indium telluride chloride in P21/m by r2SCAN+rVV10 -> calculated band gap 1.54 eV
cancrinite-type AlAsO4 at 8 bar and 395 K by PBE-D3(BJ) -> energy relative to quartz 12.6 kJ/mol per T
LuMn2Si2 in I4/mmm by r²SCAN -> total magnetic moment per atom 0.00 μB/atom
AuCuSn2 in P3m1 by r²SCAN -> average volume per atom 20.7 A^3/atom
cubic zinc sulfide, (001) in-plane biaxial strain of -3%, no out-of-plane cell relaxation by PBE -> E_strain 18.63 meV atom⁻¹, half-trace of the in-plane stress tensor (compression negative) -5.209 GPa
Ba2BiScO6 in Fm-3m by HSE06 -> calculated band gap 3.47 eV
InAl2P2As in P3m1 by PBEsol -> elastic stiffness c13 41.21 GPa, elastic stiffness c33 145.2 GPa, elastic stiffness c44 32.53 GPa, polycrystalline Poisson's ratio ν (Hill average) 0.283, empirical Vickers hardness estimate 5.687 GPa, longitudinal sound speed in the polycrystalline material 5.794 km s⁻¹
double perovskite barium magnesium tungstate in Fm-3m by HSE06 -> E_form -2.79 eV atom⁻¹
K4GeSe4 in P-43m by HSEsol -> calculated band gap 2.34 eV [experiment: K4GeSe4 (cubic): band gap 2.46 eV]
ScY2GaN4 in R-3m by LDA -> me* 0.30 mₑ
WTeO6 in P4/mbm by PET-OMAD-S (machine-learned potential) -> average volume per atom 13.7 A^3/atom
MgBeSe2 in P3m1 by PBEsol -> calculated band gap 2.55 eV